First-principles data

## ZrAu4 [I4/m]
MACE-MPA-0 (machine-learned potential) results
conventional cell volume: 184.0 Å³
number of atoms in the cell: 10

## europium nickel antimonide EuNi2Sb2 [I4/mmm, #139]
SevenNet-l3i5 (machine-learned potential) results
volume of the conventional unit cell: 207.5 Å³
number of formula units Z: 2

## Zr3YC3N [P4/mmm, #123]
r²SCAN results
volume of the conventional unit cell (8 atoms): 107.8 Å³
volume per atom: 13.47 Å³

## TiNb2SiGe5 [C2]
r2SCAN+SOC results
cell volume (Z = 2): 283.4 Å³

## ordered Ge0.5Si0.5C [P3m1, #156]
PBE results
unit cell volume (8 atoms): 91.41 Å³

## LiTl2CuSe2 [Ibam]
r2SCAN+rVV10 results
conventional cell volume: 548.6 Å³
number of atoms in the cell: 24
volume per atom: 22.86 Å³

## Sn2Pb2SSe3 [C2/m, #12]
PBEsol results
unit cell volume: 426.2 Å³
number of formula units Z: 2

## ordered InAs0.75Sb0.25 [R3m, #160]
HSEsol results
conventional cell volume (hexagonal axes, 24 atoms): 700.0 Å³
volume per atom: 29.17 Å³

## Ba4Hf3O10 [I4/mmm]
r²SCAN results
volume of the conventional unit cell: 526.0 Å³
number of atoms in the cell: 34

## Sc2NiSbO6 [P-1, #2]
r2SCAN+U+rVV10 results
unit-cell volume (40 atoms): 496.0 Å³
volume per atom: 12.40 Å³

## sodium barium bromide NaBaBr3 [Pnma, #62]
r²SCAN results
unit cell volume (20 atoms): 615.8 Å³
volume per atom: 30.79 Å³

## silver lead bromide Ag2PbBr4 [C2/m, #12]
MS0 results
unit cell volume: 453.9 Å³
number of formula units Z: 2

## Mg3Ag2 [I4/mmm]
r²SCAN results
volume of the unit cell: 188.3 Å³
number of formula units Z: 2

## Zr3NiCu2Al3 [P-62m]
rMS-RPBEl results
unit cell volume: 147.5 Å³
number of formula units Z: 1
volume per atom: 16.39 Å³

## PrH2 [Fm-3m]
HSE06 results
volume of the unit cell (Z = 4): 170.6 Å³

## NbAlCaSrO6 [F-43m, #216]
MACE-MPA-0 (machine-learned potential) results
unit cell volume: 477.8 Å³
number of atoms in the cell: 40

## Li2Ge2Se5 [C2]
r²SCAN results
cell volume V: 460.4 Å³
number of atoms in the cell: 18

## indium gallium arsenide In2GaAs3 [I-4m2, #119]
PBE results
unit cell volume (Z = 2): 332.0 Å³
volume per atom: 27.66 Å³

## La2YB3N6 [P-1]
r2SCAN+rVV10 results
unit cell volume (24 atoms): 287.3 Å³
volume per atom: 11.97 Å³

## InNbO4 [P2/c]
MS2 results
unit cell volume: 145.1 Å³
number of atoms in the cell: 12
volume per atom: 12.09 Å³

## osmium (Os) [P6_3/mmc, #194]
LDA results
unit cell volume (2 atoms): 27.40 Å³

## V2W2SeTe7 [Pm, #6]
optB88-vdW results
conventional cell volume: 305.7 Å³
number of atoms in the cell: 12

## diiridium trisulfide (Ir2S3) [Pbcn, #60]
vdW-DF-cx results
conventional cell volume (Z = 4): 312.6 Å³

## cobalt digermanide (CoGe2) [Cmce, #64]
r²SCAN results
conventional cell volume: 338.9 Å³
number of atoms in the cell: 24